Calculated properties

Formula  Space group  Theory  Remark  Result
Cs2PbCuF6  Fm-3m  r2SCAN meta-GGA  -  unit cell volume 724.8 Å³; number of atoms in the cell 40
Ta7CrAu4  I4mm  PET-OMat-S (machine-learned potential)  -  unit cell volume 418.8 Å³; number of formula units Z 2
Mg2NiO3  P-3m1  MACE-MPA-0 (machine-learned potential)  -  unit cell volume 58.18 Å³; number of atoms in the cell 6
LiZn  Pm-3m  DFT (PBE)  -  unit cell volume 29.77 Å³; number of atoms in the cell 2
Ta2MoCo5  Pmmm  EAM (force field)  -  unit cell volume (8 atoms) 103.9 Å³; volume per atom 12.98 Å³
InAlBi2  Pmmn  HSE06 hybrid DFT  -  unit cell volume 220.8 Å³; number of atoms in the cell 8
Mo3Pd  Pm-3n  PET-OMat-S (machine-learned potential)  -  unit cell volume (8 atoms) 124.4 Å³; volume per atom 15.56 Å³
3R-Lu2CCl2  -  optB86b-vdW  -  unit cell volume (hexagonal axes, Z = 3) 301.6 Å³; volume per atom 20.11 Å³
Sn2TeI2  R-3m  r2SCAN+rVV10  -  unit cell volume (hexagonal axes, Z = 3) 556.0 Å³
GeWO4  C2/c  r2SCAN+D4  -  unit cell volume 304.8 Å³; number of atoms in the cell 24
KNa3Cu4S4  C2/m  HSE06 hybrid DFT  -  unit cell volume 462.1 Å³; number of atoms in the cell 24
SiPdGe  Pnma  r2SCAN meta-GGA  -  unit cell volume 203.1 Å³; number of formula units Z 4
Sc3CuS3Se2  P-62m  MACE-MPA-0 (machine-learned potential)  -  unit cell volume 270.0 Å³; number of atoms in the cell 9; volume per atom 30.00 Å³
CoNiB2  Amm2  rMS-RPBEl  -  unit cell volume (Z = 2) 62.50 Å³
WSeO6  P312  MACE-MPA-0 (machine-learned potential)  -  unit cell volume (Z = 1) 87.58 Å³
K2LiHgF6  Fm-3m  r2SCAN-L  -  unit cell volume (40 atoms) 578.0 Å³
LiSi  Immm  CHGNet 0.3.0 (machine-learned potential)  -  unit cell volume 160.9 Å³; number of formula units Z 4
SrNdCuSe2S  Cmcm  r2SCAN meta-GGA  -  unit cell volume (Z = 4) 588.0 Å³
Cs4BiNbCl12  R-3m  MACE-MPA-0 (machine-learned potential)  doubtful: it relaxed to a cell whose proportions differ from the given one's by over 8%  unit cell volume (hexagonal axes, 54 atoms) 2141 Å³; volume per atom 39.65 Å³
OsGaAl  I4mm  r2SCAN+rVV10  -  unit cell volume (6 atoms) 82.76 Å³
Al2TeS2  R3m  HSEsol  -  unit cell volume (hexagonal axes) 339.1 Å³; number of formula units Z 3
AgCaYF6  P3  DFT (PBEsol)  -  unit cell volume 112.0 Å³; number of formula units Z 1
K2HfCl2I4  C2/m  r2SCAN meta-GGA  -  unit cell volume (18 atoms) 678.7 Å³
InAl2P2Sb  Cm  PET-OMAD-S (machine-learned potential)  -  unit cell volume (Z = 2) 294.4 Å³